Calculated properties

At the r2SCAN meta-GGA level, FeIr3Ga2 (P4/mmm, No. 123) shows an energy above the ground-state hull of 17 meV/atom, an atomization energy per atom of 5.65 eV/atom, an electronic DOS g(E_F) of 0.24 per eV per atom, a band-structure Sommerfeld coefficient γ_band of 3.42 mJ/(mol K²), a theoretical density of 15.57 g cm⁻³ and a spin-orbit-corrected formation energy per atom of -0.340 eV/atom. According to r2SCAN+rVV10, V5Te8 (C2/m, No. 12) has an energy above the ground-state hull of 17 meV/atom, an atomization energy per atom of 3.99 eV/atom, an electronic DOS g(E_F) of 0.39 per eV per atom, a band-structure Sommerfeld coefficient γ_band of 12.0 mJ/(mol K²), a theoretical density of 6.57 g cm⁻³ and a spin-orbit-corrected formation energy per atom of -0.551 eV/atom. According to r2SCAN meta-GGA, ZrCoGe (P-62m, No. 189) has an energy above the ground-state hull of 12 meV/atom, an atomization energy per atom of 5.44 eV/atom, an electronic DOS g(E_F) of 0.37 per eV per atom, a band-structure Sommerfeld coefficient γ_band of 2.61 mJ/(mol K²) and a theoretical density of 7.88 g cm⁻³. According to r2SCAN+U, CoWO3F2 (Cmcm, No. 63) has a heat capacity at constant volume (50 K) of 25.9 J/(mol K), a heat capacity at constant volume (100 K) of 65.1 J/(mol K), a heat capacity at constant volume (200 K) of 114.1 J/(mol K), a heat capacity at constant volume (298 K) of 136.5 J/(mol K), a heat capacity at constant volume (600 K) of 161.0 J/(mol K) and a heat capacity at constant volume (1000 K) of 169.4 J/(mol K). At the r2SCAN meta-GGA level, MgZr6Sn (P-6m2, No. 187) shows an energy above the ground-state hull of 23 meV/atom, an atomization energy per atom of 5.08 eV/atom, an electronic DOS g(E_F) of 0.44 per eV per atom, a band-structure Sommerfeld coefficient γ_band of 8.24 mJ/(mol K²), a theoretical density of 6.39 g cm⁻³ and a spin-orbit-corrected formation energy per atom of -0.194 eV/atom. According to r2SCAN meta-GGA, Y3PdSi3 (C2/m) has an energy above the ground-state hull of 0.0 meV/atom, an atomization energy per atom of 5.32 eV/atom, an electronic DOS g(E_F) of 0.45 per eV per atom, a band-structure Sommerfeld coefficient γ_band of 7.49 mJ/(mol K²) and a theoretical density of 5.30 g cm⁻³. According to PBEsol+DMFT, NbAg2 (P6/mmm, No. 191) (+3.38% shear, axes [0001] and [1-100]) has an electronic specific heat coefficient of 2.400 mJ/(mol K²). According to PBEsol+DMFT, VNi7Ge2 (I4/mmm, No. 139) has an electronic specific heat coefficient of 13.23 mJ/(mol K²). According to r2SCAN+rVV10, EuLu2Te4 (P2/m, No. 10) has an energy above the ground-state hull of 18 meV/atom, an atomization energy per atom of 4.74 eV/atom, an electronic DOS g(E_F) of 0.12 per eV per atom, a band-structure Sommerfeld coefficient γ_band of 2.03 mJ/(mol K²), a theoretical density of 7.06 g cm⁻³ and a spin-orbit-corrected formation energy per atom of -1.647 eV/atom. According to r2SCAN meta-GGA, ν-samarium borate (SmBO3) has a phonon entropy at 50 K of 6.0 J/(mol K), a phonon entropy at 100 K of 22.5 J/(mol K), a phonon entropy at 200 K of 57.5 J/(mol K), a phonon entropy at 298 K of 87.0 J/(mol K), a phonon entropy at 600 K of 153.5 J/(mol K) and a phonon entropy at 1000 K of 211.0 J/(mol K). At the r2SCAN meta-GGA level, La3Au4In2 (C2/m, No. 12) shows an energy above the ground-state hull of 22 meV/atom, an atomization energy per atom of 4.21 eV/atom, an electronic DOS g(E_F) of 0.65 per eV per atom, a band-structure Sommerfeld coefficient γ_band of 13.77 mJ/(mol K²), a theoretical density of 10.51 g cm⁻³ and a spin-orbit-corrected formation energy per atom of -0.872 eV/atom. According to PBEsol+DMFT, TaVCr4Ga2 (I4/mmm, No. 139) has an electronic specific heat coefficient of 76.632 mJ/(mol K²). At the r2SCAN meta-GGA level, RuOF3 (P212121, No. 19) shows a heat capacity at constant volume (50 K) of 15.0 J/(mol K), a heat capacity at constant volume (100 K) of 40.5 J/(mol K), a heat capacity at constant volume (200 K) of 77.0 J/(mol K), a heat capacity at constant volume (298 K) of 95.5 J/(mol K), a heat capacity at constant volume (600 K) of 115.5 J/(mol K) and a heat capacity at constant volume (1000 K) of 121.0 J/(mol K). At the r2SCAN meta-GGA level, CaInAl (Pnma, No. 62) shows an energy above the ground-state hull of 51 meV/atom, an atomization energy per atom of 3.12 eV/atom, an electronic DOS g(E_F) of 0.30 per eV per atom, a band-structure Sommerfeld coefficient γ_band of 2.10 mJ/(mol K²) and a theoretical density of 4.07 g cm⁻³. At the r2SCAN meta-GGA level, LaVON (P4/nmm) shows an energy above the ground-state hull of 214 meV/atom, an atomization energy per atom of 6.14 eV/atom, an electronic DOS g(E_F) of 0.39 per eV per atom, a band-structure Sommerfeld coefficient γ_band of 3.64 mJ/(mol K²) and a theoretical density of 5.52 g cm⁻³. According to r2SCAN meta-GGA, Rh2NbSi (P4/mmm) has an energy above the ground-state hull of 90 meV/atom, an atomization energy per atom of 6.23 eV/atom, an electronic DOS g(E_F) of 0.40 per eV per atom, a band-structure Sommerfeld coefficient γ_band of 3.80 mJ/(mol K²) and a theoretical density of 9.67 g cm⁻³. According to PET-OMAD-S (machine-learned potential), Al4C2SSe (I-4) has a wavenumber of the lowest-lying optical phonon at the Brillouin zone centre (negative if imaginary) of 157.2 cm⁻¹, an average linear CTE at 300 K of 4.813 ×10⁻⁶ K⁻¹, a Gruneisen gamma at 300 K of 0.792, a C_p(300 K) of 151.52 J/(mol K) and an entropy (298.15 K) of 145.60 J/(mol K). At the r2SCAN meta-GGA level, PdSbSe (P213) shows a phonon entropy at 50 K of 13.2 J/(mol K), a phonon entropy at 100 K of 42.0 J/(mol K), a phonon entropy at 200 K of 85.5 J/(mol K), a phonon entropy at 298 K of 113.7 J/(mol K), a phonon entropy at 600 K of 165.0 J/(mol K) and a phonon entropy at 1000 K of 202.8 J/(mol K). According to r2SCAN+rVV10, BaYAgTe2S (Cmcm, No. 63) has a heat capacity at constant volume (50 K) of 71.4 J/(mol K), a heat capacity at constant volume (100 K) of 116.4 J/(mol K), a heat capacity at constant volume (200 K) of 139.2 J/(mol K), a heat capacity at constant volume (298 K) of 144.6 J/(mol K), a heat capacity at constant volume (600 K) of 148.2 J/(mol K) and a heat capacity at constant volume (1000 K) of 149.4 J/(mol K). According to DFT (PBEsol), Ir2B3 (P63/mmc, No. 194) has a wavenumber of the lowest-lying optical phonon at the Brillouin zone centre (negative if imaginary) of 76.20 cm⁻¹ and a C_p(300 K) of 92.45 J/(mol K). According to PBEsol+DMFT, FeCuAl (P4/nmm, No. 129) has an electronic specific heat coefficient of 26.538 mJ/(mol K²). At the r2SCAN meta-GGA level, MgHfCoRh (F-43m, No. 216) shows an energy above the ground-state hull of 71 meV/atom, an atomization energy per atom of 5.06 eV/atom, an electronic DOS g(E_F) of 0.37 per eV per atom, a band-structure Sommerfeld coefficient γ_band of 3.44 mJ/(mol K²), a theoretical density of 9.89 g cm⁻³ and a spin-orbit-corrected formation energy per atom of -0.503 eV/atom. At the r2SCAN meta-GGA level, K3CaF6 (P21/c, No. 14) shows an energy above the ground-state hull of 93 meV/atom, an atomization energy per atom of 3.96 eV/atom, an electronic DOS g(E_F) of 1.03 per eV per atom, a band-structure Sommerfeld coefficient γ_band of 24.3 mJ/(mol K²) and a theoretical density of 2.44 g cm⁻³. According to PBEsol+DMFT at 600 K with a fixed double counting, ZrTi3 (P63/mmc, No. 194) has a magnetic-ion contribution to the states at the poorer edge of the DMFT gap (0 if there is no gap or a wide band sets it) of 0.00 % and an electronic heat capacity coefficient by DMFT of 13.76 mJ/(mol K²). According to r2SCAN meta-GGA, NaN3 (C2/m) has a heat capacity at constant volume (50 K) of 17.2 J/(mol K), a heat capacity at constant volume (100 K) of 42.4 J/(mol K), a heat capacity at constant volume (200 K) of 62.0 J/(mol K), a heat capacity at constant volume (298 K) of 70.8 J/(mol K), a heat capacity at constant volume (600 K) of 84.0 J/(mol K) and a heat capacity at constant volume (1000 K) of 91.6 J/(mol K). Measurements on NaN3 (R-3m) find a heat capacity of 76.6 J/(mol K) (298 K). At the harmonic phonons (r2SCAN+rVV10, with PBEsol+U's Born charges) level, Li2ReBr6 (C2/m, No. 12) shows an upper bound over lower bound of the lowest forbidden phonon frequency range (DFT-r2SCAN, 1 if there is none) of 1.09, a zero-point energy E_ZP from r2SCAN phonons of 27.3 meV/atom, a r2SCAN vibrational entropy at 298 K of 346.5 J/(mol K) and a molar heat capacity at constant volume at 298 K (harmonic, r²SCAN) of 213.3 J/(mol K). According to r2SCAN meta-GGA, LiLa2HfS5 (Cmc21, No. 36) has an energy above the ground-state hull of 41 meV/atom, an atomization energy per atom of 5.52 eV/atom, an electronic DOS g(E_F) of 0.19 per eV per atom, a band-structure Sommerfeld coefficient γ_band of 4.05 mJ/(mol K²), a theoretical density of 5.39 g cm⁻³ and a spin-orbit-corrected formation energy per atom of -2.124 eV/atom. At the r2SCAN+DMFT at 600 K with a fixed double counting level, Ni3Pd2Cu3 (P4mm) (double counting: fixed, bands: r2scan, kelvin: 600) shows a magnetic-ion contribution to the states at the poorer edge of the DMFT gap (0 if there is no gap or a wide band sets it) of 0.00 % and an electronic heat capacity coefficient by DMFT of 57.6 mJ/(mol K²). At the DFT (PBEsol) level, TaAl (P63/mmc, No. 194) shows an entropy (298.15 K) of 60.54 J/(mol K). At the r2SCAN meta-GGA level, ScZr12Zn3 (P4/mmm, No. 123) shows an energy above the ground-state hull of 61 meV/atom, an atomization energy per atom of 4.87 eV/atom, an electronic DOS g(E_F) of 0.95 per eV per atom, a band-structure Sommerfeld coefficient γ_band of 35.8 mJ/(mol K²) and a theoretical density of 6.53 g cm⁻³. According to harmonic phonons (r2SCAN+U, with PBEsol+U's Born charges), K2NaVOF5 (I4mm, No. 107) has a high-to-low edge ratio of the lowest vibrational band gap in r2SCAN with a Hubbard U correction (1 if no gap exists) of 1.08, a zero-point energy (r2SCAN+U) of 47.6 meV/atom, a r2SCAN+U vibrational entropy S_vib at 298 K of 281 J/(mol K) and a vibrational heat capacity C_v at 298 K from r2SCAN+U harmonic phonons of 214 J/(mol K). At the r2SCAN meta-GGA level, La2InSn8 (P4/mmm) shows an energy above the ground-state hull of 88 meV/atom, an atomization energy per atom of 3.64 eV/atom, an electronic DOS g(E_F) of 0.52 per eV per atom, a band-structure Sommerfeld coefficient γ_band of 13.5 mJ/(mol K²), a theoretical density of 7.01 g cm⁻³ and a spin-orbit-corrected formation energy per atom of -0.336 eV/atom.